{"compound": "PbAs₂S₄", "space_group": "R3̄m", "method": "rVV10", "conventional cell volume (hexagonal axes, 21 atoms) [Å³]": 477.9}
{"compound": "Sr₂CaGa₃Ge₃H₃", "space_group": "R3", "method": "PET-OMat-S+D3(BJ) (machine-learned potential)", "unit cell volume (hexagonal axes, 36 atoms) [Å³]": 653.6}
{"compound": "InSiTe₃", "space_group": "P3̄1m", "method": "vdW-DF-cx", "cell volume V [Å³]": 307.0, "number of formula units Z": 2}
{"compound": "LiCaCoF6", "space_group": "Cc", "method": "PBE+U", "volume of the unit cell (Z = 4) [Å³]": 455.0}
{"compound": "CaIr₃Ga₂", "space_group": "P6/mmm", "method": "r2SCAN meta-GGA", "unit cell volume (6 atoms) [Å³]": 103.3}
{"compound": "Al₃Ga₂N₄As", "space_group": "R3m", "method": "HSE06 hybrid DFT", "unit-cell volume (hexagonal axes) [Å³]": 400.1, "number of atoms in the cell": 30}
{"compound": "BeCdSnPbAs₄", "space_group": "C2", "method": "r2SCAN meta-GGA", "unit cell volume [Å³]": 413.7, "number of atoms in the cell": 16, "volume per atom [Å³]": 25.86}
{"compound": "HfPd₃Zn₂", "space_group": "P4/mmm", "method": "r2SCAN+D3(BJ)", "unit cell volume (6 atoms) [Å³]": 91.45, "volume per atom [Å³]": 15.24}